{"compound": "zinc-blende AlP", "space_group": "F-43m", "experiment": "heat capacity 42.2 J/(mol K) (300 K)", "method": "r2SCAN, quasi-harmonic to first order, at constant pressure, with the electrons' part, if any", "CP (r²SCAN, T = 300 K) [J/(mol K)]": 41.0}